Compound	Space group	Method	Result
TaNi$_2$Si	Pmc2$_1$	r²SCAN	unit cell volume (Z = 6) 295.9 Å³
WNbSSe$_3$	P3m1	optB88-vdW	unit cell volume 126.9 Å³; number of atoms in the cell 6; volume per atom 21.15 Å³
trigonal ytterbium cadmium antimonide (YbCd2Sb2)	#164	r²SCAN	unit cell volume 142.2 Å³; number of formula units Z 1; volume per atom 28.44 Å³
Fe$_2$PuAsN	Cmcm	r²SCAN	unit cell volume 288.4 Å³; number of atoms in the cell 20